Simulation summary

[r2SCAN+U+rVV10] VI2Br (space group Amm2): electron mass parallel to the b-axis = 5.2 m0, electron effective mass along the c axis = 9.2 m0, electron effective mass along a = 44 m0
[DFT-r2SCAN] BaW2O6(TeO3) (space group Pnma): electron mass parallel to the b-axis = 7.4 m0, electron effective mass along a = 33 m0, electron effective mass along the c axis = 39 m0
[r2SCAN+rVV10] C12H10Br3N2Sb (space group P-1): conduction-band effective mass at 10° to the b direction = 2.7 m0, electron mass in a direction 14° away from the perpendicular to the b–c plane = 4.6 m0, effective electron mass at 5° to the ab-plane normal = 12 m0
[r2SCAN+rVV10] RbPrHgSe3 (space group Cmcm): electron effective mass along a = 0.22 m0, electron effective mass along the c axis = 0.24 m0, electron mass parallel to the b-axis = 0.35 m0
[r2SCAN+rVV10] FrLiMgSe2 (space group I-4m2): m_e* in the ab plane = 0.22 m0, electron effective mass along the c axis = 0.24 m0
[r2SCAN+rVV10] C5H11NO2 (space group Pnma): electron effective mass along the c axis = 1.1 m0, electron effective mass along a = 3.0 m0, electron mass parallel to the b-axis = 3.2 m0
[DFT-r2SCAN] Na3Sc3TeS8 (space group R-3m): m_e* in the ab plane = 0.99 m0, electron effective mass along the c axis = 1.8 m0
[r2SCAN+rVV10] C6H10O3 (space group P-1): effective electron mass at 15° to the ab-plane normal = 3.5 m0, electron mass 22° off the a-axis = 5.9 m0, electron effective mass along a direction 16° from [110] = 14 m0
[r2SCAN+rVV10] Rb2CuICl3 (space group Aea2): electron mass parallel to the b-axis = 3.2 m0, electron effective mass along a = 3.2 m0
[r2SCAN+rVV10] Cs2TcCl5F (space group I4mm): m_e* in the ab plane = 36 m0
[r2SCAN+U+rVV10] Tl2Ni(H2P2O7)2·2H2O (space group P-1): electron effective mass along a direction 21° from [01−1] = 4.0 m0, electron effective mass along a direction 21° from [111] = 4.7 m0, electron effective mass along a direction 18° from [1−1−1] = 6.6 m0
[r2SCAN+rVV10] C36H20N10O10Pb2 (space group P-1): electron mass 5° off the a-axis = 2.4 m0, electron mass 10° off the c-axis = 8.1 m0, conduction-band effective mass 8° off the ac-plane normal = 12 m0